Q: What does DFT-r2SCAN give for CsLiCdP2O7 (#26)?
A: The volume is 15 A^3/atom.

Task: estimate the DFT-r2SCAN result for PtAgF6 (#148) (starting from the R-3 structure).
Answer: volume 14 A^3/atom